Calculations on WTiSi [Cmcm] with MACE-MPA-0 (machine-learned potential) yield a conventional cell volume (12 atoms) of 178.5 Å³ and a volume per atom of 14.88 Å³.

Calculations on Ba6BiP3 [P21/m] with r2SCAN+rVV10 yield a conventional cell volume (20 atoms) of 803.0 Å³ and a volume per atom of 40.15 Å³.

With PBEsol, we obtain for MnAu5Ag2 [I4/mmm] a conventional cell volume of 264.5 Å³ and a number of atoms in the cell of 16.

With N12, we obtain for MgHgZn6SeSTe6 [Cm] a conventional cell volume (32 atoms) of 881.7 Å³.

With MACE-MPA-0 (machine-learned potential), we obtain for TiReFeNi [P4mm] a conventional cell volume of 52.28 Å³ and a number of atoms in the cell of 4.

With PBEsol, we obtain for InGaAl4As4Sb2 [Cm] a conventional cell volume (24 atoms) of 614.3 Å³ and a volume per atom of 25.60 Å³.

With LDA, we obtain for RbHg2InSe4 [I222] a conventional cell volume (Z = 2) of 465.3 Å³.

Calculations on AsSeCl [P3m1] with PET-OMAD-S+D3(BJ) (machine-learned potential) yield a conventional cell volume (Z = 1) of 66.95 Å³.

Calculations on YTa3N6 [Cmcm] with r2SCAN yield a conventional cell volume of 981.6 Å³ and a number of atoms in the cell of 80.

With PBEsol, we obtain for wurtzite GaN [P63mc] a conventional cell volume (Z = 2) of 45.51 Å³ and a volume per atom of 11.38 Å³.

With r2SCAN, we obtain for La6ZnGaIn4 [I4/mmm] a conventional cell volume (24 atoms) of 708.5 Å³.

With r2SCAN, we obtain for AuInSe2 [I-42d] a conventional cell volume of 442.4 Å³ and a number of formula units Z of 4.

Calculations on CaAu4Pt2 [I4/mmm] with r2SCAN yield a conventional cell volume (Z = 2) of 260.4 Å³.

With r2SCAN, we obtain for VMo2Ir3 [Pmmm] a conventional cell volume of 86.40 Å³ and a number of atoms in the cell of 6.

Calculations on Ta5Ru3 [Cmmm] with PET-OMat-S (machine-learned potential) yield a conventional cell volume of 262.8 Å³ and a number of atoms in the cell of 16.

With r2SCAN, we obtain for MnAl3Ge [Pmm2] a conventional cell volume (Z = 16) of 1289 Å³ and a volume per atom of 16.11 Å³.

With MACE-MPA-0 (machine-learned potential), we obtain for FeGa2 [P4/mmm] (remark: not the ground state) a conventional cell volume of 46.02 Å³ and a number of formula units Z of 1.

Calculations on V2RuIr [Cmcm] with r2SCAN yield a conventional cell volume (16 atoms) of 217.0 Å³.

Calculations on Sn [R-3] with PBE yield a conventional cell volume (hexagonal axes, 24 atoms) of 771.9 Å³.

With r2SCAN, we obtain for Pb4STe2Se [C2/m] a conventional cell volume of 500.8 Å³, a number of formula units Z of 2 and a volume per atom of 31.30 Å³.

Calculations on Ta3W2Mo [Cmmm] with PBEsol yield a conventional cell volume (Z = 4) of 395.0 Å³.

With MACE-MPA-0 (machine-learned potential), we obtain for Au2ZnSiS4 [I-4] a conventional cell volume (16 atoms) of 336.7 Å³.

With SOGGA11, we obtain for Ba6Se3S2 [C2] a conventional cell volume (Z = 2) of 852.1 Å³.

With r2SCAN, we obtain for CoAl3 [P4/mmm] a conventional cell volume (4 atoms) of 54.89 Å³.